Computed values

## K3Pt4Cd4 in I-43m
r²SCAN results
incompressibility: 47 GPa

## YBiHf2O8 in P2
r²SCAN results
shear modulus G: 56 GPa
Young modulus: 145 GPa

## MgNi5 in P-62m
MS-PBEl results
remark: doubtful: it includes the strain energy of another functional's geometry
formation energy per atom: 0.01 eV per atom

## SrAgF6 in P-1
r²SCAN results
energy above the ground-state hull: 0.0 meV/atom
E_coh: 3.46 eV per atom
density: 4.93 g/cm^3

## C2H6N4O4PRb in Fdd2
r2SCAN+rVV10 and r2SCAN results
second-order elastic constant C44: 11.8 GPa
second-order elastic constant C55: 13.4 GPa
second-order elastic constant C66: 24.6 GPa

## TbNiIn2 in Cmcm
r²SCAN results
incompressibility: 90 GPa

## SrCaGa4O8 in Imm2, (1 0 0) facet
r²SCAN results
specific surface energy: 1.17 J/m²

## ZrSnS3 in Pnma, at 300 K
r2SCAN+rVV10 results
frequency ω at which the normalized cumulative κL reaches 50%: 44 cm⁻¹
frequency ω at which the normalized cumulative κL reaches 90%: 135 cm⁻¹